{"formula": "Zr5NbBC4", "sg": "C2/m", "xc": "HSE03", "conventional cell volume [Å³]": 306.5, "number of formula units Z": 2}
{"formula": "AgCl", "sg": "F-43m", "xc": "PBEsol", "conventional cell volume [Å³]": 203.6, "number of formula units Z": 4}